First-principles data

| Compound | Symmetry | System | Functional | Remark | Result |
|---|---|---|---|---|---|
| double perovskite UNiSr2O6 | - | - | r²SCAN+U | - | net magnetic moment μ 0.00 μB per atom |
| Ru3La2Ge5 | Ibam | - | r²SCAN with spin–orbit coupling | The undoped crystal's own electrons and holes change the coefficient by 10 μV/K or more up to 10²¹ per cm³ at 300 K, up to 10²¹ at 600 K and up to 10²¹ at 900 K, and the second set's often at heavier doping and lower temperature too. Those values hang on the overlap, and on giving electrons and holes the same relaxation time. HSE06 gives these bands no gap | electrical conductivity per relaxation time σ/τ of the undoped material at 300 K 41 ×10¹⁸ per Ω m s; electrical conductivity per relaxation time σ/τ of the undoped material at 600 K 48 ×10¹⁸ per Ω m s; electrical conductivity per relaxation time σ/τ of the undoped material at 900 K 53 ×10¹⁸ per Ω m s |
| Nb5W4Mo | P4/mmm | - | r²SCAN | - | bulk modulus B 240 GPa |
| PdMnBi2O6 | R3 | - | r²SCAN+U | - | energy above the ground-state hull 108 meV per atom; mass density 8.69 g/cm³; heat of formation with spin-orbit effects included -1.202 eV/atom |
| C2H10CeCl3O3 | P-1 | - | r²SCAN+rVV10 | - | electron occupation of the 5d subshell per cerium atom 1.2; normalized first moment of the occupied Ce 5d projected density of states about the VBM -4.70 eV; electron occupation of the 4f subshell per cerium atom 1.2; normalized first moment of the occupied Ce 4f projected density of states about the VBM -0.30 eV; electron occupation of the 1s subshell per hydrogen atom 0.5; normalized first moment of the occupied H 1s projected density of states about the VBM -6.85 eV |
| Ca6InGa | I4/mmm | - | r²SCAN | - | electron occupation of the 5s subshell per indium atom 1.7; occupied In 5s band centre relative to EF -5.24 eV; electron occupation of the 5p subshell per indium atom 3.1; occupied In 5p band centre relative to EF -1.41 eV; electron occupation of the 4s subshell per gallium atom 1.7; occupied Ga 4s band centre relative to EF -5.67 eV |
| RuAlInO6 | P-31c | - | r²SCAN | - | Curie point temperature 240 K; T_ord (mean field) 320 K; Curie–Weiss temperature 320 K; magnon bandwidth 118 meV |
| Zn2LaSr | P4/mmm | - | r²SCAN | - | partial DOS of Sr 4d states at EF per eV and Sr atom 0.58; partial DOS of La 5d states at EF per eV and La atom 1.04; partial DOS of La 4f states at EF per eV and La atom 0.15; partial DOS of Zn 3d states at EF per eV and Zn atom 0.008 |
| SiO2 covered by Re3Ru | - | - | r²SCAN with HSE06 band edges | a learned potential made the glass; doubtful | p-type Schottky barrier 4.965 eV |
| Ni3SrGe2 | C2/m | - | r²SCAN | - | R(450 nm) 42 %; R(550 nm) 50 %; R(633 nm) 57 %; R(650 nm) 58 % |
| GaCuSiSe4 | I-4 | - | r²SCAN shifted to the HSE06 gap | - | calculated absorption threshold measured from the band-gap energy 0.03 eV; direct absorption onset at α = 10 μm⁻¹ 3.13 eV; direct optical absorption coefficient α at λ = 589 nm 0.00 per μm; limiting efficiency of a 0.5-micrometre-thick solar cell based on the direct absorption spectrum 9.0 % |
| P63/mmc Hf(0001) on P21/m ZrSe3(001) | - | - | r²SCAN+rVV10 with HSE06 band edges | this method failed a lab check: a barrier's change between two metals on one substrate | n-type Schottky barrier 0.01 eV; p-type Schottky barrier 0.94 eV |
| CoSrAs2O7 | P21/c | - | r²SCAN+U | - | cv at 298 K 0.497 J/g·K |
| KMnSnCl5 | C2/c | - | r²SCAN+U+rVV10 | - | principal component of the electric field gradient at the potassium site 2.06 ×10²¹ V/m²; EFG asymmetry (K) 0.10; absolute value of eQV_zz/h at the potassium nucleus 3.01 MHz; highest NQR transition frequency for K 1.51 MHz; principal component of the electric field gradient at the manganese site 1.78 ×10²¹ V/m²; EFG asymmetry (Mn) 0.59 |
| Os2CuF12 | P-1 | - | r²SCAN+U+rVV10 | - | electron occupation of the 3d subshell per copper atom 9.1; normalized first moment of the occupied Cu 3d projected density of states about the VBM -4.01 eV; electron occupation of the 5d subshell per osmium atom 5.0; normalized first moment of the occupied Os 5d projected density of states about the VBM -4.42 eV; electron occupation of the 2p subshell per fluorine atom 5.5; normalized first moment of the occupied F 2p projected density of states about the VBM -4.30 eV |
| YAB (YAl3(BO3)4) | R32 | at 600 K | r²SCAN | - | lattice thermal conductivity κL 5.2 W/(m K); lattice thermal conductivity κl in the absence of isotopic disorder 5.2 W/(m K); phonon thermal conductivity for a grain size of 100 nm 4.6 W/(m K); lattice thermal diffusivity αL 1.4 mm²/s; constant-volume volumetric heat capacity ρc_v 3.81 MJ/(m³ K); Cv-weighted anharmonic phonon linewidth as % of frequency 2.4 |